PET-OMat-S (machine-learned potential) gives chalcopyrite CuGaTe2 (+2% [100] uniaxial strain) an atomic volume of 28 Å^3/atom.